First-principles data

YAgO (P4/nmm, no. 129)
functional: SevenNet-l3i5 (machine-learned potential)
Voigt–Reuss–Hill shear modulus: 17.86 GPa
Young's modulus E in the Hill approximation: 49.97 GPa
C11: 105.0 GPa
C12: 77.75 GPa
C13: 68.07 GPa
C33: 106.2 GPa